Na2MnPd2O6 [C2/m]
functional: hybrid DFT (HSE06)
maximum absolute site-projected moment within Mn spheres: 4.16 μB

Ca3Ag5F12 [P-62m]
functional: hybrid DFT (HSE06)
maximum absolute site-projected moment within Ag spheres: 0.22 μB

Br4 Fe1 Hg1 [P4̄2c]
functional: hybrid DFT (HSE06)
maximum absolute site-projected moment within Fe spheres: 3.56 μB

Ba2 Lu1 O6 U1 [Fm3̄m]
functional: hybrid DFT (HSE06)
maximum absolute site-projected moment within U spheres: 0.87 μB

brownmillerite Ca₂MnGaO₅ [Pnma]
functional: hybrid DFT (HSE06)
maximum absolute site-projected moment within Mn spheres: 3.31 μB

Ag1 Cl4 H2 [P1̄]
functional: hybrid DFT (HSE06)
maximum absolute site-projected moment within Ag spheres: 0.42 μB
maximum absolute site-projected moment within Cl spheres: 0.24 μB

Ag1 Cd1 Cs2 F6 [I4/mmm]
functional: hybrid DFT (HSE06)
maximum absolute site-projected moment within Ag spheres: 0.62 μB

Ba10 Nb1 Ni1 O30 Ti8 [I4/mmm]
functional: hybrid DFT (HSE06)
maximum absolute site-projected moment within Ni spheres: 1.24 μB